Computed values

r2SCAN meta-GGA gives Pb4IF7 [Cmcm, No. 63] (remark: has imaginary modes) a most imaginary phonon frequency of -35 cm-1, a highest phonon frequency of 376 cm-1 and a highest longitudinal phonon frequency at gamma of 376 cm-1.
r2SCAN meta-GGA predicts that Ru3Ba2O10 [C2/m, No. 12] (remark: has imaginary modes) has a most imaginary phonon frequency of -70 cm-1.
r²SCAN+rVV10 predicts that MoW2Te4Se2 [P3m1, No. 156] (remark: has imaginary modes) has a most imaginary phonon frequency of -8 cm-1.
r²SCAN+rVV10 predicts that BiO4N [Aem2, No. 39] (remark: has imaginary modes) has a most imaginary phonon frequency of -51 cm-1, a highest phonon frequency of 1641 cm-1 and a highest longitudinal phonon frequency at gamma of 1641 cm-1.
r2SCAN meta-GGA predicts that Ti2La2O7 [Cmc2_1, No. 36] (remark: has imaginary modes) has a most imaginary phonon frequency of -91 cm-1, a highest phonon frequency of 838 cm-1 and a highest longitudinal phonon frequency at gamma of 831 cm-1.
r²SCAN+rVV10 gives Rb4As2S5 [Cm, No. 8] (remark: has imaginary modes) a most imaginary phonon frequency of -27 cm-1, a highest phonon frequency of 404 cm-1 and a highest longitudinal phonon frequency at gamma of 404 cm-1.
r2SCAN meta-GGA gives glaserite-type V2LuK3O8 (remark: has imaginary modes) a most imaginary phonon frequency of -48 cm-1, a highest phonon frequency of 1011 cm-1 and a highest longitudinal phonon frequency at gamma of 1011 cm-1.
r²SCAN+rVV10 predicts that InBi2S4 [Pbam, No. 55] (remark: has imaginary modes) has a most imaginary phonon frequency of -90 cm-1 and a highest phonon frequency of 278 cm-1.
r2SCAN meta-GGA predicts that ScBa2F8 [C2/m, No. 12] (remark: has imaginary modes) has a most imaginary phonon frequency of -110 cm-1.
r2SCAN meta-GGA gives Ag2BaGeS4 [I-42m, No. 121] (remark: has imaginary modes) a most imaginary phonon frequency of -12 cm-1, a highest phonon frequency of 409 cm-1 and a highest longitudinal phonon frequency at gamma of 409 cm-1.
r²SCAN+rVV10 predicts that In2Te3 [Cm, No. 8] (remark: has imaginary modes) has a most imaginary phonon frequency of -7 cm-1, a highest phonon frequency of 193 cm-1 and a highest longitudinal phonon frequency at gamma of 193 cm-1.
r2SCAN meta-GGA predicts that ZnSnO3 [R-3c] (remark: has imaginary modes) has a most imaginary phonon frequency of -78 cm-1, a highest phonon frequency of 711 cm-1 and a highest longitudinal phonon frequency at gamma of 711 cm-1.
r2SCAN meta-GGA gives WO3 [Pbcm, No. 57] (remark: has imaginary modes) a most imaginary phonon frequency of -54 cm-1 and a highest phonon frequency of 1087 cm-1.
r²SCAN+rVV10 predicts that K2PuCl6 [P-1] (remark: has imaginary modes) has a most imaginary phonon frequency of -40 cm-1 and a highest phonon frequency of 306 cm-1.
r²SCAN+rVV10 predicts that AuBiSeS [R3m, No. 160] (remark: has imaginary modes) has a most imaginary phonon frequency of -11 cm-1, a highest phonon frequency of 383 cm-1 and a highest longitudinal phonon frequency at gamma of 383 cm-1.
r²SCAN+rVV10 gives ZnTe [Cmcm, No. 63] (remark: has imaginary modes) a most imaginary phonon frequency of -78 cm-1 and a highest phonon frequency of 165 cm-1.